First-principles data

Ba2 Ge1 P2 (P21/c) by G0W0@r²SCAN → p-type Fermi surface complexity factor Nv*K* from G0W0 1.1, mh* (G0W0, lightest direction) 0.61 m0, hole mass mh at the G_0W_0 level (max. over directions) 2.94 m0, assured hole complexity factor (G0W0) 1.1, assured hole density-of-states effective mass (G0W0) 1.07 m0